First-principles data

Within r²SCAN+rVV10, CsBeVTe$_3$ [P2$_1$/m] is found to have an energy above the ground-state hull of 17 meV per atom, a cohesion energy of 3.58 eV/atom, a mass per unit volume of 5.10 g cm⁻³ and a DFT+SOC formation energy of -0.717 eV/atom.
Within DFT (r2SCAN), Ti5CrFe4 [P4/mmm] is found to have a PDOS(E$_F$) of titanium 3d orbitals per eV per atom of Ti of 0.36, a PDOS(E$_F$) of chromium 3d orbitals per eV per atom of Cr of 0.85 and a PDOS(E$_F$) of iron 3d orbitals per eV per atom of Fe of 0.19.
GdSeCl [Pmmn] was studied in r²SCAN+rVV10, where its volume per atom equals 29 Å³/atom.
Within DFT (r2SCAN), CaPdPtAl$_2$ [P4/nmm] is found to have an elastic tensor component C$_{11}$ of 128 GPa, an elastic tensor component C$_{12}$ of 80.0 GPa, an elastic tensor component C$_{13}$ of 103 GPa, an elastic tensor component C$_{33}$ of 134 GPa, an elastic tensor component C$_{44}$ of 33.5 GPa and an elastic tensor component C$_{66}$ of 15.3 GPa.
Within PET-OMat-S (machine-learned potential), Ti$_4$FeS$_4$ [I4/m] is found to have a c$_{44}$ of 84.95 GPa, a Γ-point frequency of the computational cell's topmost phonon branch of 374.7 cm^-1, a ΔE$_{mix}$ vs. I4/m Ti$_5$S$_4$ and I4/m Fe$_5$S$_4$ of -124.6 meV per atom, a Poisson's ratio (Voigt–Reuss–Hill average) of 0.258, a polycrystalline longitudinal sound velocity of 6.657 km/s and a speed of sound (shear waves, polycrystal) of 3.803 km/s.
Within DFT (r2SCAN), the (100) surface of Bi2MgO6 [P42/mnm] (ending in 3 O over Bi2Mg, from the bulk band edges) is found to have a surface electron affinity (EA) of 8.0 eV.
Within DFT (r2SCAN), Mg$_4$Ni$_7$Ge$_6$ [Im-3m] is found to have a volume per atom of 14 Å³/atom.
α-Al$_4$SiC$_4$(21-30) surface was studied in r²SCAN+rVV10, where its E$_{surf}$ equals 2.2 J m-2.
GaAs$_{1-x}$Sb$_x$ (x = 0.375)/Hg$_{0.3125}$Cd$_{0.1875}$Mg$_{0.5}$S$_{0.3125}$Se$_{0.6875}$ on Hg$_{0.1875}$Cd$_{0.8125}$S(110) was studied in HSE06 with spin–orbit coupling (remark: this method failed a lab check: barrier for electrons), where its conduction band offset ΔE$_c$ (positive if lower in GaAs$_{0.625}$Sb$_{0.375}$) equals -0.222 eV.
ordered Cs$_{1.5}$Na$_{0.5}$NpTe$_3$ [C2/m] was studied in hybrid DFT (HSE06), where its theoretical VBM–CBM gap equals 1.7 eV.
YPd$_{12}$Bi$_3$ [P4/mmm] was studied in DFT (r2SCAN), where its ρλ figure of merit along the worst transport axis equals 69.2 ×10⁻¹⁶ Ω m².
Within DFT (r2SCAN), cubic Sc$_2$O$_3$ [Ia-3] (at a temperature of 300 K) is found to have a κ$_L$ of 14 W m-1 K-1, an isotopically pure lattice thermal conductivity of 14 W m-1 K-1, a lattice thermal conductivity including grain-boundary scattering (100 nm grains) of 8.2 W m-1 K-1, a phononic thermal diffusivity of 5.4 mm²/s, a C$_V$ of 2.63 MJ/(m³ K) and an anharmonic phonon linewidth as a percentage of phonon frequency (weighted by heat capacity) of 1.2. Measurements on Sc2O3 (Ia-3) find a thermal conductivity of 16.5 W/(m K) (bixbyite, 303 K, undoped).
Within r²SCAN+rVV10, Cs₂LiAlBr₆ [Fm3̄m] is found to have an enthalpy of formation of -1.7 eV/atom.
Cd-site Li in ordered CdSe$_{0.25}$S$_{0.75}$ [Pmn2$_1$] (Wyck. 2a, frac. coords. 0 0.16 0) was studied in r²SCAN+rVV10 with HSE06 band edges (remark: further charges may be stable), where its ZPL energy for electron capture by the 0 charge state equals 1.72 eV, its Franck–Condon shift for electron capture at charge 0 equals 0.63 eV, its average phonon energy for electron capture in charge state 0 equals 19 meV, its lower bound to the Huang-Rhys S factor for electron capture at a centre in charge state 0 equals 33.3, its classical barrier for nonradiative electron capture in the 0 charge state equals 0.48 eV and its vertical emission energy for radiative electron capture by the 0 state equals 1.09 eV.
kappa-Hf$_9$Re$_4$B was studied in DFT (r2SCAN), where its volume per atom equals 19 Å³/atom.
Within DFT (r2SCAN), ZrPt$_2$Au [I4/mmm] is found to have a luminous transmittance of a 10 nm thick film of 19 %, a hyperbolic bandwidth of 0.16 eV and an absorptive part ε$_2$ of the interband dielectric function averaged from 800 to 2500 nm of 7.4.
Within DFT (PBEsol), Sc$_4$TiIn$_5$(101) surface [P4/mmm] (film thickness 9.3 Å) (remark: doubtful: two programs disagree under PBEsol) is found to have an electronic density of states near the Fermi level (within about 0.2 eV) of 0.884 states/eV per atom and a largest on-site spin moment of 0.438 μ_B.
Within mTASK, BiO(IO3) [Pca21] (on the r2SCAN+rVV10 structure) is found to have a theoretical direct gap E$_g$^dir of 3.88 eV.
Within r²SCAN+rVV10, the 121Sb Mössbauer spectrum of La2SbP [R-3m] is found to have a Sb Mössbauer isomer shift with respect to InSb of 0.97 mm/s, an antimony nuclear quadrupole coupling e²Qq of 0.09 mm/s, a V$_{zz}$(Sb) of -0.20 ×10²¹ V/m² and an EFG asymmetry (Sb) of 0.00.
C$_{18}$H$_{32}$N$_4$O$_4$ [P-1] was studied in r²SCAN+rVV10, where its number of 2p electrons per carbon atom in filled states equals 2.8, its centre of gravity of the occupied C 2p states with respect to the top of the valence band equals -4.13 eV, its number of 1s electrons per hydrogen atom in filled states equals 0.7, its centre of gravity of the occupied H 1s states with respect to the top of the valence band equals -4.83 eV, its number of 2p electrons per oxygen atom in filled states equals 4.7 and its centre of gravity of the occupied O 2p states with respect to the top of the valence band equals -2.54 eV.
Zn-site Al in ordered Mg$_{0.25}$Zn$_{0.75}$Se [I-42m] (2b (0, 0, 0.5)) was studied in DD-RSH-CAM, where its (+1/0) defect level above the top of the valence band equals 3.35 eV and its (+1/0) defect level below the bottom of the conduction band equals 0.03 eV.
CaNiAs [I4$_1$md] was studied in DFT (r2SCAN), where its shear modulus μ equals 43.3 GPa, its elastic modulus equals 111 GPa, its Poisson's ratio σ equals 0.29, its mass per unit volume equals 5.06 g cm⁻³, its B equals 84.8 GPa and its universal anisotropy factor A$_U$ equals 0.07.
Within DFT (PBEsol), ordered Ge$_{0.1}$Si$_{0.9}$ [I-4] is found to have a c$_{13}$ of 60.57 GPa, a c$_{33}$ of 153.1 GPa, a c$_{44}$ of 73.14 GPa, a Poisson's ratio (Voigt–Reuss–Hill average) of 0.228, a Vickers hardness predicted by an empirical model of 9.187 GPa and a polycrystalline longitudinal sound velocity of 8.050 km/s.
Within DFT (r2SCAN), LiTa12O12 [Pmm2] is found to have a magnetic moment per atom of 0.0 μ_B/atom.